First-principles data

[PET-OMat-S+D3(BJ) (machine-learned potential)] potassium magnesium hydride (K2MgH4) in I4/mmm: min. optical phonon freq. at Γ (imag. as negative) = 118.2 cm^-1
[r²SCAN] chalcopyrite Sb2SiZn: min. optical phonon freq. at Γ (imag. as negative) = 60.26 cm^-1, lattice thermal conductivity (κ_xx + κ_yy + κ_zz)/3 at 300 K = 20.60 W m⁻¹ K⁻¹, κ_L perpendicular to c at 300 K = 20.79 W m⁻¹ K⁻¹, c-axis phonon thermal conductivity κ_ph at T = 300 K = 20.22 W m⁻¹ K⁻¹, average lattice thermal conductivity of the isotopically pure crystal at 300 K = 21.20 W m⁻¹ K⁻¹
[SevenNet-0 (machine-learned potential)] hafnium niobium nitride (Hf2Nb3N4) in P-3m1: min. optical phonon freq. at Γ (imag. as negative) = 51.65 cm^-1
[HSE06] Ag2CdI4 in I-42m: min. optical phonon freq. at Γ (imag. as negative) = 29.90 cm^-1
[r²SCAN+D3(BJ)] SbInSe2Te in Cm: min. optical phonon freq. at Γ (imag. as negative) = 43.06 cm^-1
[HSE06] W2IrNi in Pmm2, +1.5% uniaxial strain along [100]: min. optical phonon freq. at Γ (imag. as negative) = 82.41 cm^-1
[PET-OMat-S (machine-learned potential)] TiAuIn2 intermetallic in P4/mmm, -1.2% [001] uniaxial strain: min. optical phonon freq. at Γ (imag. as negative) = 51.59 cm^-1
[MACE-MPA-0 (machine-learned potential)] silver copper titanium telluride (Ag2Cu2TiTe4) in I-42m: min. optical phonon freq. at Γ (imag. as negative) = 41.51 cm^-1
[PBEsol] CSi11 in P-4m2: min. optical phonon freq. at Γ (imag. as negative) = 90.56 cm^-1, lattice thermal conductivity (κ_xx + κ_yy + κ_zz)/3 at 300 K = 30.31 W m⁻¹ K⁻¹, κ_L perpendicular to c at 300 K = 32.26 W m⁻¹ K⁻¹, c-axis phonon thermal conductivity κ_ph at T = 300 K = 26.40 W m⁻¹ K⁻¹, average lattice thermal conductivity of the isotopically pure crystal at 300 K = 31.02 W m⁻¹ K⁻¹
[HSE06] ordered In0.2Al0.8P in R3m, external pressure of 3 GPa: min. optical phonon freq. at Γ (imag. as negative) = 53.64 cm^-1
[r²SCAN] Ca2SSb2Sr2 in I4/mmm: min. optical phonon freq. at Γ (imag. as negative) = 48.47 cm^-1
[PBEsol] SrOsRuO6 in P312: min. optical phonon freq. at Γ (imag. as negative) = 104.9 cm^-1
[HSEsol] lutetium iron antimonide (Lu3FeSb) in Pm-3m: min. optical phonon freq. at Γ (imag. as negative) = 60.31 cm^-1
[PET-MAD-S 1.6 (machine-learned potential)] tantalum tungsten vanadium germanide (TaWV2Ge2) in P4mm: min. optical phonon freq. at Γ (imag. as negative) = 84.93 cm^-1
[PBEsol] lanthanum cobalt lead silicide (LaCo2PbSi) in I4mm: min. optical phonon freq. at Γ (imag. as negative) = 108.5 cm^-1
[HSE12] ScPtNi2 intermetallic in P4/mmm, external pressure of 10 GPa: min. optical phonon freq. at Γ (imag. as negative) = 163.3 cm^-1